When orthorhombic zinc germanium dinitride [Pna2₁, orthorhombic] is calculated with SevenNet-l3i5+D3(BJ) (machine-learned potential), the unit-cell volume is 183.8 Å³ and the number of atoms in the cell is 16.

We ran PBEsol on Ta₄Ga₃Al [Pmm2, orthorhombic] and found that its unit-cell volume is 128.3 Å³ and its number of formula units Z is 1.

We ran PBE0 on SrThF6 [P-6m2] and found that its unit-cell volume is 111.2 Å³ and its number of atoms in the cell is 8.

We ran OFR2 on SrPbLaTaO6 [Cm] and found that its unit-cell volume is 302.7 Å³ and its number of atoms in the cell is 20.

We ran revPBE on Ba₃InS₄Cl [I4/mcm, tetragonal] and found that its unit-cell volume (36 atoms) is 1077 Å³.

When Ga3Li [Pm-3m] is calculated with PET-OMat-S (machine-learned potential), the unit-cell volume is 67.67 Å³ and the number of formula units Z is 1.

We ran r2SCAN on RbLiNpO3 [Cmcm] and found that its unit-cell volume is 390.5 Å³ and its number of formula units Z is 4.

When C₁₅H₁₂ClN₅O [P2₁, monoclinic] is calculated with r2SCAN+rVV10, the unit-cell volume is 682.0 Å³ and the number of formula units Z is 2.

We ran PBE+D3(BJ) on elemental sulfur [P3₂21, trigonal] and found that its unit-cell volume (3 atoms) is 69.14 Å³.

When ZrMoZn₄ [F4̄3m, cubic] is calculated with rMS-RPBEl, the unit-cell volume is 360.3 Å³, the number of formula units Z is 4 and the volume per atom is 15.01 Å³.

We ran PBEsol on ScAuGe [P63mc] and found that its unit-cell volume is 109.2 Å³, its number of formula units Z is 2 and its volume per atom is 18.20 Å³.

We ran r2SCAN on ScNaSSe [R3m] and found that its unit-cell volume (hexagonal axes, 12 atoms) is 287.7 Å³.